Computed values

rhombohedral lutetium(III) selenide (Lu2Se3) (space group R-3m)
functional: rev-vdW-DF2
unit cell volume (hexagonal axes, Z = 3): 423.1 Å³

tetragonal GaPdRhZn (space group P4mm)
functional: PBEsol
unit-cell volume (Z = 1): 54.31 Å³